{"formula": "Zr3NbAl2", "sg": "P-3m1", "xc": "r²SCAN", "mass density [g/cc]": 5.92, "energy above the convex hull of competing phases [meV/atom]": 28, "cohesive energy [eV per atom]": 5.49, "DOS(E_F) [per eV per atom]": 0.71}
{"formula": "SrCu5In2", "sg": "Immm", "xc": "r²SCAN", "plasma energy [eV]": 5.62, "Fermi velocity v_F (rms) [×10⁵ m/s]": 8.07, "product of electrical resistivity ρ and carrier mean free path λ [×10⁻¹⁶ Ω m²]": 13.1, "minimum plasma energy ħω_p [eV]": 5.22, "highest plasma frequency ω_p in any direction [eV]": 5.83, "ρ × λ (best axis) [×10⁻¹⁶ Ω m²]": 12.1}
{"formula": "La5Cu2Au3Al15", "sg": "I4mm", "xc": "r²SCAN", "remark": "metallic, and in good metals electrons carry most of the heat", "bulk/shear modulus ratio": 1.61, "longitudinal sound velocity [km/s]": 5.24, "shear wave velocity [km/s]": 3.05, "mean acoustic wave velocity [km/s]": 3.39, "θ_Debye [K]": 369, "minimum lattice thermal conductivity [W m⁻¹ K⁻¹]": 0.85}
{"formula": "LuPtAl", "sg": "Pnma", "xc": "r²SCAN", "imaginary dielectric function ε_2 (interband only) at 3 eV": 13, "imaginary dielectric function ε_2 (interband only) at 5 eV": 6.4}